Formula; Space group; System; Functional; Calculated band gap [eV]
Hf3ZrS4Se4; P-3m1, #164; -; r²SCAN+D3(BJ); 0.5
Ni3(P2O7)2; P1, #1; -; HSE; 0.7
SrCaZnAs2; Cmc2_1, #36; -; HISS; 1.7
La2Co2SiGeP2; P2_1/m, #11; ferromagnetic order; HISS; 0.0
RbLaMgBr6; P-31c, #163; -; HSE; 5.5
RaB2H6; R3m; -; HSE; 4.8
Be3WN4; I-42m, #121; -; HSE; 4.4
BaSrSbBr; R3m; on the lattice of BaSrSbI; DSH; 2.3